DFT results

| Compound | Space group | Functional | Result |
|---|---|---|---|
| Ga6Np | #123 | PET-OMat-S (machine-learned potential) | unit cell volume 212.6 Å³; number of atoms in the cell 7 |
| TaAsO | #14 | AM05 | unit cell volume (12 atoms) 182.6 Å³ |